{"compound": "Cd2Zr3O8", "space_group": "C2/m, #12", "method": "r2SCAN", "ρ_calc [g/cm^3]": 5.64, "energy relative to competing phases [meV per atom]": 107, "atomisation energy per atom [eV per atom]": 6.10}
{"compound": "zinc aluminum telluride (ZnAl2Te4)", "space_group": "I-4, #82", "method": "HSE06", "theoretical Eg^dir [eV]": 2.57}
{"compound": "zinc tungstate (ZnWO4)", "space_group": "P21/c, #14", "system": "CB electrons", "method": "r2SCAN with spin–orbit coupling", "remark": "The undoped crystal's own electrons and holes change the coefficient by 10 μV/K or more up to 10¹⁸ per cm³ at 900 K, and the second set's often at heavier doping and lower temperature too. Those values hang on the gap, and on giving electrons and holes the same relaxation time. r2SCAN usually makes a gap too narrow. HSE06 gives these bands a gap of 2.03 eV", "thermopower at 600 K for a doping level of 1e+18 cm⁻³ [μV/K]": -591, "thermopower at 600 K for a doping level of 1e+19 cm⁻³ [μV/K]": -394, "thermopower at 600 K for a doping level of 1e+20 cm⁻³ [μV/K]": -205, "thermopower at 600 K for a doping level of 1e+21 cm⁻³ [μV/K]": -49}
{"compound": "Rb2CrBr4Cl2", "space_group": "Cmme, #67", "method": "r2SCAN+U+rVV10", "theoretical Eg [eV]": 0.06}
{"compound": "Ag5Y", "space_group": "P4/mmm", "method": "r2SCAN", "density of electronic states g(E) within roughly 0.2 eV on either side of the Fermi level [states/eV per atom]": 0.359, "directionally averaged bare plasma frequency [eV]": 5.807, "ħω_p,ab [eV]": 5.480, "c-axis Drude plasma frequency [eV]": 6.411, "(ρλ)_avg over directions [10⁻¹⁶ Ω m²]": 12.69, "ρλ figure of merit for basal-plane transport [10⁻¹⁶ Ω m²]": 14.33}
{"compound": "GdScGeH", "space_group": "I4/mmm, #139", "method": "r2SCAN", "number of 4s electrons per germanium atom in filled states": 1.4, "centre of gravity of the occupied Ge 4s states with respect to the Fermi energy [eV]": -8.34, "number of 4p electrons per germanium atom in filled states": 3.2, "centre of gravity of the occupied Ge 4p states with respect to the Fermi energy [eV]": -1.95, "number of 1s electrons per hydrogen atom in filled states": 1.1, "centre of gravity of the occupied H 1s states with respect to the Fermi energy [eV]": -4.69}
{"compound": "Fe(NH3)2PO4", "space_group": "P21/c, #14", "method": "r2SCAN+U", "incompressibility [GPa]": 58}
{"compound": "PbSbPS", "space_group": "R3m", "method": "r2SCAN", "incompressibility [GPa]": 37}